Computed values

Compound  Symmetry  Method  Reuss bulk modulus KR at 300 K (r2SCAN) [GPa]  measured
B3 BeS  -  r²SCAN+rVV10, Reuss's bound at 300 K  95.4  bulk modulus = 105 GPa
monoclinic La₂Al₂Si₃  C2/m  r²SCAN, Reuss's bound at 300 K  71.2  -
Ba3Y2O6  R-3c  r²SCAN, Reuss's bound at 300 K  73.7  -